Task: estimate the r2SCAN+rVV10 result for KHg2NpBr8 [P-1].
Answer: volume per atom 34.3 A^3/atom

Task: estimate the PBEsol result for Sr3ZnO4 [Cmmm].
Answer: wavenumber of the lowest-lying optical phonon at the Brillouin zone centre (negative if imaginary) -86.00 cm-1